Formula; Space group; Functional; Remark; Energy of CH4's fragments side by side in r2SCAN [eV]
RhPtGa(013) slab; No. 62; r2SCAN; on (013), nearest to Pt and Rh; 0.22